Q: What does r2SCAN with HSE06 band edges give for iron substituting for silicon in coesite (silica) (site 8f at 0.22 0.41 0.46, in the growth that favours it most)?
A: The formation energy with Fermi level at valence band top (charge 0) is 2.47 eV, the formation energy with Fermi level at valence band top (charge -1) is 5.07 eV, the formation energy with Fermi level at valence band top (charge -2) is 12.11 eV and the formation energy with Fermi level at valence band top (charge -3) is 20.46 eV.

Q: What does r2SCAN+rVV10 with HSE06 band edges give for sulfur substituting for selenium in Rb2Se2 (P-62m, hexagonal) (site 2e at 0 0 0.3, in the growth that favours it most)?
A: The formation energy with Fermi level at valence band top (charge 0) is 0.08 eV and the formation energy with Fermi level at valence band top (charge -2) is 3.75 eV.

Q: What does r2SCAN with HSE06 band edges give for chlorine substituting for oxygen in TiGeO4 (P21/c, monoclinic) (site 4e at 0.35 0.7 0.66, in the growth that favours it most) (remark: further charges may be stable)?
A: The formation energy with Fermi level at valence band top (charge 0) is 3.20 eV.

Q: What does r2SCAN with HSE06 band edges give for neodymium substituting for sodium in Na2PtH6 (Fm-3m, cubic) (in equilibrium with the phases into which the crystal would decompose)?
A: The formation energy with Fermi level at valence band top (charge +2) is -5.37 eV, the formation energy with Fermi level at valence band top (charge +1) is -1.99 eV, the formation energy with Fermi level at valence band top (charge 0) is 2.12 eV and the formation energy with Fermi level at valence band top (charge -1) is 7.13 eV.

Q: What does r2SCAN+rVV10 with HSE06 band edges give for a vacancy on the tellurium sublattice in Na3NdSc2Te6 (C2/m, monoclinic) (site 8j at 0.25 0.18 0.27, in the growth that favours it most) (remark: further charges may be stable)?
A: The formation energy with Fermi level at valence band top (charge +2) is -0.93 eV, the formation energy with Fermi level at valence band top (charge +1) is 0.47 eV and the formation energy with Fermi level at valence band top (charge 0) is 1.96 eV.

Task: estimate the r2SCAN+rVV10 with HSE06 band edges result for nitrogen substituting for sulfur in 2H-molybdenum disulfide (P63/mmc, hexagonal) (in the growth that favours it most).
Answer: formation energy with Fermi level at valence band top (charge 0) 1.68 eV and formation energy with Fermi level at valence band top (charge -1) 1.82 eV

Task: estimate the r2SCAN+rVV10 with HSE06 band edges result for tin substituting for antimony in CuScSb2S5 (Cmc21, orthorhombic) (site 4a at 0 0.35 0.78, in the growth that favours it most).
Answer: formation energy with Fermi level at valence band top (charge +1) 1.30 eV, formation energy with Fermi level at valence band top (charge 0) 1.05 eV and formation energy with Fermi level at valence band top (charge -1) 1.07 eV

Task: estimate the r2SCAN with HSE06 band edges result for nitrogen substituting for oxygen in La2Cu2O2TeS (P4mm, tetragonal) (in the growth that favours it most).
Answer: formation energy with Fermi level at valence band top (charge 0) 2.66 eV and formation energy with Fermi level at valence band top (charge -1) 2.69 eV

Task: estimate the r2SCAN+rVV10 with HSE06 band edges result for a tellurium antisite on the mercury site in MgHg3Te4 (P-43m, cubic) (in the growth that favours it most).
Answer: formation energy with Fermi level at valence band top (charge +3) 1.48 eV, formation energy with Fermi level at valence band top (charge +2) 1.05 eV, formation energy with Fermi level at valence band top (charge +1) 1.26 eV, formation energy with Fermi level at valence band top (charge 0) 1.57 eV, formation energy with Fermi level at valence band top (charge -1) 2.50 eV and formation energy with Fermi level at valence band top (charge -2) 3.39 eV

Q: What does r2SCAN with HSE06 band edges give for a vacancy on the sulfur sublattice in Mg2SeS (R-3m, rhombohedral) (in the growth that favours it most)?
A: The formation energy with Fermi level at valence band top (charge +2) is -2.33 eV, the formation energy with Fermi level at valence band top (charge +1) is -0.58 eV, the formation energy with Fermi level at valence band top (charge 0) is 1.50 eV and the formation energy with Fermi level at valence band top (charge -1) is 4.81 eV.

Task: estimate the r2SCAN+rVV10 with HSE06 band edges result for interstitial H in Cd3BeTe4 (I-42m) (in the growth that favours it most).
Answer: formation energy with Fermi level at valence band top (charge +1) 1.20 eV, formation energy with Fermi level at valence band top (charge 0) 2.48 eV and formation energy with Fermi level at valence band top (charge -1) 2.87 eV

Q: What does r2SCAN with HSE06 band edges give for a vacancy on the oxygen sublattice in barium aluminate (BaAl2O4) (P6322, hexagonal) (site 2c at 1/3 2/3 0.25, in the growth that favours it most) (remark: further charges may be stable; The perfect crystal gains by a distortion that a defect or a carrier set off in another calculation, so it is probably unstable at 0 K, and these numbers are for the undistorted form)?
A: The formation energy with Fermi level at valence band top (charge +2) is -5.09 eV, the formation energy with Fermi level at valence band top (charge +1) is -2.39 eV and the formation energy with Fermi level at valence band top (charge 0) is 0.85 eV.

Q: What does r2SCAN+rVV10 with HSE06 band edges give for samarium substituting for tungsten in W3Te2Se4 (P-6m2, hexagonal) (site 2h at 1/3 2/3 0.33, in the growth that favours it most) (remark: further charges may be stable)?
A: The formation energy with Fermi level at valence band top (charge +1) is 3.74 eV, the formation energy with Fermi level at valence band top (charge 0) is 3.67 eV and the formation energy with Fermi level at valence band top (charge -1) is 3.79 eV.

Task: estimate the r2SCAN with HSE06 band edges result for Zr on Y's site in Y2OS2 (P21/c) (site 4e at 0.08 0.14 0.32, in the growth that favours it most) (remark: further charges may be stable).
Answer: formation energy with Fermi level at valence band top (charge +1) -2.08 eV and formation energy with Fermi level at valence band top (charge 0) 0.69 eV

Task: estimate the r2SCAN with HSE06 band edges result for a native sulfur interstitial in Cu3PSe3S (Cm, monoclinic) (in the growth that favours it most) (remark: further charges may be stable).
Answer: formation energy with Fermi level at valence band top (charge +2) 2.74 eV, formation energy with Fermi level at valence band top (charge 0) 2.24 eV, formation energy with Fermi level at valence band top (charge -1) 3.61 eV and formation energy with Fermi level at valence band top (charge -2) 4.98 eV

Task: estimate the r2SCAN with HSE06 band edges result for nitrogen substituting for oxygen in fergusonite lutetium tantalate (C2/c, monoclinic) (site 8f at 0.25 0.47 0.22, in the growth that favours it most).
Answer: formation energy with Fermi level at valence band top (charge +3) -2.05 eV, formation energy with Fermi level at valence band top (charge +2) -1.00 eV, formation energy with Fermi level at valence band top (charge 0) 2.42 eV and formation energy with Fermi level at valence band top (charge -1) 4.27 eV

Task: estimate the r2SCAN with HSE06 band edges result for lanthanum substituting for calcium in SrCaZnP2 (Cmc21, orthorhombic) (in the growth that favours it most).
Answer: formation energy with Fermi level at valence band top (charge +1) -0.30 eV and formation energy with Fermi level at valence band top (charge 0) 0.68 eV

Task: estimate the r2SCAN with HSE06 band edges result for a vacancy on the silver sublattice in Ag2Ta4O11 (R-3c, rhombohedral) (in equilibrium with the phases into which the crystal would decompose) (remark: further charges may be stable).
Answer: formation energy with Fermi level at valence band top (charge -1) 2.02 eV

Q: What does r2SCAN with HSE06 band edges give for Li on Al's site in Li3AlN2 (Ia-3) (in the growth that favours it most)?
A: The formation energy with Fermi level at valence band top (charge -1) is 3.83 eV and the formation energy with Fermi level at valence band top (charge -2) is 5.71 eV.